With rMS-RPBEl, we obtain for CaGeIn₄O₈ in R3m a volume of the unit cell (hexagonal axes) of 605.3 Å³ and a number of atoms in the cell of 42. Calculations on AlBNP in P-6m2 with PBE+D3 yield a volume of the conventional unit cell of 59.50 Å³, a number of formula units Z of 1 and a volume per atom of 14.87 Å³.